DFT results

crystal, space group, theory, result
Dy31SbO48, R3, r2SCAN, "unit cell volume (hexagonal axes, 240 atoms) 3578 Å³"
Ge3SnO8, P2/m, rigid-ion Morse (force field), unit cell volume 120.0 Å³; number of formula units Z 1; volume per atom 10.00 Å³
Sn3As2, Pn-3m, PBEsol, unit cell volume 300.6 Å³; number of atoms in the cell 10
Y2B3C2, Cmmm, r2SCAN, unit cell volume 169.4 Å³; number of formula units Z 2
Cu3VS4, P-43m, LDA, unit cell volume (8 atoms) 134.4 Å³
GaAlAsSb, Pmm2, LDA, unit cell volume (4 atoms) 100.4 Å³
PtNiAl3, P3m1, PBE, unit cell volume 75.94 Å³; number of formula units Z 1
K7BaFe8Se8S8, P-4m2, r²SCAN+rVV10, unit cell volume 756.2 Å³; number of atoms in the cell 32; volume per atom 23.63 Å³
CrPt6Ge, Fm-3m, PBE, unit cell volume (32 atoms) 489.9 Å³
MgHgS2, I-42d, PBEsol, unit cell volume 381.5 Å³; number of atoms in the cell 16
Sr3Ti2Nb4O11, P4/mmm, r2SCAN, unit cell volume (Z = 1) 261.4 Å³
PbSnAs2, R3m, LDA, "unit cell volume (hexagonal axes, Z = 3) 388.1 Å³"
RhCuGa2, Cmme, r2SCAN, unit cell volume 214.7 Å³; number of atoms in the cell 16
CaEr2Hg6, P6/mmm, r2SCAN, unit cell volume 212.2 Å³; number of formula units Z 1
PtRuP2S2, P21, PBE, unit cell volume 187.4 Å³; number of atoms in the cell 12
SrGeTeO6, P312, SevenNet-l3i5 (machine-learned potential), unit cell volume 126.0 Å³; number of atoms in the cell 9
In4PAsSb2, P3m1, PET-MAD-S 1.6 (machine-learned potential), unit cell volume 246.9 Å³; number of formula units Z 1
LiRhN, P-6m2, PBEsol, unit cell volume (Z = 1) 35.16 Å³
hexagonal Na3P, P63/mmc, PET-OMat-S (machine-learned potential), unit cell volume (Z = 2) 189.1 Å³
Ca2Mg2AsS2Cl, Imm2, HSE06, unit cell volume (Z = 2) 350.3 Å³
Ge2SiN4, Pm, PET-OMat-S (machine-learned potential), unit cell volume 167.6 Å³; number of formula units Z 2
V4Al5, I4/mmm, r2SCAN, unit cell volume 265.1 Å³; number of atoms in the cell 18; volume per atom 14.73 Å³
Ca2Zr3O8, C2/m, HSE06, unit cell volume (Z = 2) 353.1 Å³
CsNaHgS2, I-4m2, TPSS, unit cell volume (10 atoms) 290.6 Å³
TiMn2Rh, P4/nmm, r2SCAN, unit cell volume (8 atoms) 118.4 Å³
K2Ir8BeAl5Ge2, I4/mmm, r²SCAN+rVV10, unit cell volume (36 atoms) 594.7 Å³
GdCoC2, Cc, PBEsol, unit cell volume 191.2 Å³; number of formula units Z 4; volume per atom 11.95 Å³
AuCu3Al2, I41/amd, PBEsol, unit cell volume 319.0 Å³; number of atoms in the cell 24
Sr3Mg2Cd2La, I4mm, PET-MAD-S 1.6 (machine-learned potential), unit cell volume 1069 Å³; number of atoms in the cell 32
CaBiO2Cl, Cmcm, PET-MAD-S 1.6 (machine-learned potential), unit cell volume 373.7 Å³; number of formula units Z 4; volume per atom 18.68 Å³
In8Sb5As3, Pm, PET-OMat-S (machine-learned potential), unit cell volume 541.4 Å³; number of formula units Z 1
BeMnTe2, I-42d, PBEsol, unit cell volume 404.5 Å³; number of formula units Z 4